DFT results

[hybrid DFT (HSE06)] Na2InBiBr6 [R3]: formation energy = -1.20 eV/atom
[r2SCAN+U+rVV10] KNaCuBr₄ [P2₁/m]: formation energy = -1.22 eV/atom
[DFT (r2SCAN)] MnSi₂ [Fm-3m]: formation energy = -0.02 eV/atom
[DFT (r2SCAN)] Cd₄Sn₂Se₃S₅ [Pm]: formation energy = -0.62 eV/atom
[r2SCAN+rVV10] Cs₂SeBr₄ [I4/mmm]: formation energy = -1.24 eV/atom
[r2SCAN+rVV10] C₁₀H₈ClN₃O₄ [P-1]: formation energy = -0.19 eV/atom
[rVV10] CaMn₂O₈ [P-3m1]: formation energy = -1.75 eV/atom
[hybrid DFT (HSE06)] Hg3In3AsP2Se3 [Cm]: formation energy = -0.34 eV/atom